Calculated properties

CaRhGe2 [Cmcm]
functional: DFT-r2SCAN
interband ε2 (0.5 eV): 43
interband ε2 (0.75 eV): 28
interband ε2 (1 eV): 30
interband ε2 (1.25 eV): 22
interband ε2 (1.5 eV): 15
interband ε2 (2 eV): 13

TaN(10-11) (P-62m)/orthorhombic CaZrO3(100) interface
functional: r²SCAN+rVV10
remark: this method failed a lab check: work of separation
work of separation: 2.21 J/m²

trigonal Cd5ZnSe5Te [P3], arsenic substitutional on selenium (site 2 of 3), 1 out of 15
functional: DFT-PBEsol
remark: doubtful
net spin moment of the cell: 0.500 μB
largest spin moment on one atom: 0.107 μB

Cs2KInI4 [P2/m]
functional: DFT-PBEsol
remark: without LO-TO splitting
top optical phonon: 105 cm-1

orthorhombic PdAgAuSe [Amm2], (1,1) superlattice
functional: DFT-HSE06
remark: doubtful: it includes the strain energy of another functional's geometry
energy of formation: -0.1 eV/atom

Gd2CrO6 [I-42m]
functional: DFT-PBEsol
remark: doubtful
hole mass (harmonic mean over directions): 2.410 m_e

orthorhombic In5S5Br [Pmn2_1], holes
functional: HSE06 with spin–orbit coupling
highest power factor over relaxation time (300 K): 5.7 ×10¹⁰ W/(m K² s)
highest power factor over relaxation time (600 K): 12 ×10¹⁰ W/(m K² s)
highest power factor over relaxation time (900 K): 17 ×10¹⁰ W/(m K² s)

tetragonal Lu2Au2Sn [P4_2/mnm]
functional: DFT-r2SCAN
reflectance (450 nm): 59 %
reflectance (550 nm): 64 %
reflectance (633 nm): 61 %
reflectance (650 nm): 61 %

tetragonal La5AlTe4 [I4/m]
functional: r²SCAN+rVV10
states at the Fermi level per eV per atom of its element (La 5d): 0.60
states at the Fermi level per eV per atom of its element (La 4f): 0.11
states at the Fermi level per eV per atom of its element (Al 3p): 0.40
states at the Fermi level per eV per atom of its element (Te 5s): 0.003
states at the Fermi level per eV per atom of its element (Te 5p): 0.060

monoclinic Li3NiCoMnO6 [C2]
functional: DFT-r2SCAN
cohesive energy: 4.76 eV per atom

monoclinic GeC11F24 [Pc], nonmagnetic calculation
functional: rev-vdW-DF2
density: 2.19 g/cm³

tetragonal Cu2CdI4 [P-42m]
functional: r²SCAN+rVV10
mean Bader basin volume (Cu): 16.8 Å³
mean Bader basin volume (Cd): 22.6 Å³
mean Bader basin volume (I): 42.5 Å³

MnSO4 [Cmcm], (110) surface, ending in O over S and 2 O
functional: r²SCAN+U
filled surface states above valence top: 0.69 eV
empty surface states below conduction bottom: 0.18 eV
tensile surface stress averaged over directions: 0.2 N/m

trigonal AcPdSbH [P3m1]
functional: DFT-r2SCAN
states at the Fermi level per eV per atom of its element (Ac 6d): 0.27
states at the Fermi level per eV per atom of its element (Ac 5f): 0.068
states at the Fermi level per eV per atom of its element (Pd 4d): 0.25
states at the Fermi level per eV per atom of its element (Sb 5s): 0.003
states at the Fermi level per eV per atom of its element (Sb 5p): 0.26
states at the Fermi level per eV per atom of its element (H 1s): 0.074

(010) orthorhombic Zr2Se surface [Pnnm], outermost layer Se (out of ZrSe), subsurface Zr, Zr (out of ZrSe), Se, Zr, Zr2Se, Zr, Zr, Zr2Se, Zr, Se, ZrSe, Zr, Zr, ZrSe and Se
functional: DFT-r2SCAN
surface energy: 1.4 J/m2

cubic Ac4RhH12 [Im-3m]
functional: DFT-r2SCAN
net moment: 0.0 μB/atom

triclinic FeVO4·H2O [P-1]
functional: r²SCAN+U shifted to the HSE06 gap
refractive index at long wavelengths: 2.04
electronic permittivity: 4.16
refractive index at 589 nm: 2.12
birefringence at long wavelengths: 0.072
birefringence at 589 nm: 0.083
Abbe number: 16

orthorhombic Ti2NbSi [Cmcm]
functional: r²SCAN+DMFT at 600 K with a fixed double counting
magnetic ions' share of the states at the poorer edge of the gap by DMFT, taken as 0 if there is no gap or a wide band sets it: 0.00 %

FePt3Ni2 [Cmmm]
functional: DFT-PBEsol
lowest optical phonon at the zone centre (negative if imaginary): 103.7 cm⁻¹

monoclinic CuPt2S4 [P2/m], sulfur vacancy defect, lattice site 2n, (x, y, z) = (0.24, 0.5, 0.78), synthesis conditions where the defect forms most readily
functional: r²SCAN with HSE06 band edges
formation energy with Fermi level in mid gap: 1.35 eV

K2EuNb5O15 [Pbam]
functional: DFT-r2SCAN
shear modulus: 89.0 GPa
Young's modulus: 225 GPa
Poisson ratio: 0.27
density: 5.02 g/cm³
hydrostatic bulk modulus: 159 GPa
universal anisotropy index: 0.28

cubic MnAuZn2 [F-43m]
functional: DFT-r2SCAN
nearest neighbours (Au–Zn): 2.69 Å
nearest neighbours (Mn–Au): 2.69 Å
nearest neighbours (Mn–Zn): 2.69 Å

triclinic LiAlSi2O6·H2O [P1]
functional: DFT-r2SCAN
hole mass (at 10° from [011]): 2.7 m_e
hole mass (at 10° from the normal to the bc plane): 3.7 m_e

AlBN2 [P-4m2]
functional: DFT-HSE06
energy of formation: -1.0 eV/atom

film of cubic InAs(110) on chalcopyrite AgAlTe2(110)
functional: DFT-HSE06
remark: not checked against measurements
valence offset (film less substrate): 0.15 eV
conduction offset (film less substrate): -1.52 eV

Cs3Sc3TiS8 [R-3m]
functional: r²SCAN+rVV10
electrons per atom (filled shells, Cs 5p): 6.0
band centre from the valence band top (filled shells, Cs 5p): -8.44 eV
electrons per atom (filled shells, Sc 3d): 1.6
electrons per atom (filled shells, Ti 3d): 2.5
electrons per atom (filled shells, S 3p): 4.9
band centre from the valence band top (filled shells, S 3p): -2.03 eV

cubic MgMnO2 [Fd-3m]
functional: r²SCAN+U
distance to the next valence band of its spin: 0.00 eV

Li3H3I2ClBr3 [Cm], +0.5% biaxial strain in the (001) plane
functional: DFT-r2SCAN
longest distance from Br to its first shell of neighbours: 2.766 Å
strain normal to the (001) plane: -0.235 %

Sr6BiAl(BO3)6 [R-3]
functional: DFT-HSE06
computed least direct gap: 5.59 eV

Sr2Ca(AsO4)2 [R-3m], electrons
functional: HSE06 with spin–orbit coupling
Seebeck coefficient at 900 K (doping 1e+18 per cm³): -523 μV/K
Seebeck coefficient at 900 K (doping 1e+19 per cm³): -327 μV/K
Seebeck coefficient at 900 K (doping 1e+20 per cm³): -147 μV/K

monoclinic Y6ZnSe3S2 [C2/m]
functional: DFT-r2SCAN
field gradient Vzz (Zn): 0.72 ×10²¹ V/m²
field gradient's asymmetry (Zn): 0.49
quadrupole coupling size (Zn): 2.11 MHz
highest NQR line (Zn): 0.607 MHz
field gradient Vzz (S): 0.53 ×10²¹ V/m²
field gradient's asymmetry (S): 0.19

orthorhombic BaYCuTe2Se [Cmcm], nitrogen substitutional on tellurium, optimal growth conditions for forming the defect
functional: r²SCAN+rVV10 with HSE06 band edges
remark: further charges may be stable
formation energy with Fermi level in mid gap: 2.81 eV